Calculated properties

According to r²SCAN+rVV10, Ba6As2NTe (space group P21/c) has a net spin moment (with spin-orbit coupling) of 0.97 μB per formula unit.
According to r2SCAN meta-GGA, Sn6AuTi10 (space group P-31m, #162) has a net spin moment (with spin-orbit coupling) of 5.10 μB per formula unit.
According to r²SCAN+rVV10, SnLa3As (space group Pnma, #62) has a net spin moment (with spin-orbit coupling) of 0.82 μB per formula unit.
According to r2SCAN meta-GGA, PtY2La (space group Pnma, #62) has a net spin moment (with spin-orbit coupling) of 0.80 μB per formula unit.
According to r2SCAN meta-GGA, Ag6AuF12 (space group P-1) has a net spin moment (with spin-orbit coupling) of 1.04 μB per formula unit.
At the r²SCAN+rVV10 level, Ba7Te5Se (space group Cmcm, #63) shows a net spin moment (with spin-orbit coupling) of 0.95 μB per formula unit.
According to r2SCAN meta-GGA, YAu2S4O16 (space group C2/m, #12) has a net spin moment (with spin-orbit coupling) of 0.98 μB per formula unit.
At the r2SCAN meta-GGA level, Au6CaBa12 (space group Im-3, #204) shows a net spin moment (with spin-orbit coupling) of 0.63 μB per formula unit.
At the r²SCAN+rVV10 level, Rb4PdSbCl12 (space group P4/mmm) shows a net spin moment (with spin-orbit coupling) of 0.86 μB per formula unit.